Task: estimate the r2SCAN result for HfSbS in No. 12.
Answer: shear modulus 22.1 GPa, Young's modulus 56.4 GPa, Poisson ratio 0.27, density 7.81 g/cm³, hydrostatic bulk modulus 32.3 GPa and universal anisotropy index 5.0

Task: estimate the r2SCAN result for PrPdSn in No. 62.
Answer: colour CIELAB (L*) 71, colour CIELAB (a*) 1, colour CIELAB (b*) 4 and colour CIELAB (C*) 4

Task: estimate the r2SCAN+rVV10 result for C8HN4O2Rb(100) surface in No. 14 (top layer OH, then RbCN2).
Answer: surface energy 0.2 J/m²

Task: estimate the PET-MAD-S 1.6 (machine-learned potential) result for Hf2GaBi3 in No. 115.
Answer: lowest optical phonon at the zone centre (negative if imaginary) 50.30 cm⁻¹